First-principles data

| Crystal | Space group | Method | Cell volume (hexagonal axes) [Å³] | Number of atoms in the cell | Volume per atom [Å³] |
|---|---|---|---|---|---|
| Fe2AlSb | R-3m | r2SCAN+rVV10 | 1619 | 96 | 16.86 |